Computed values

When a neutral Sn interstitial in MgZr6Sn (P-6m2) (24-atom cell) is calculated with r2SCAN meta-GGA, the max. displacement of host atoms is 2.035 Å.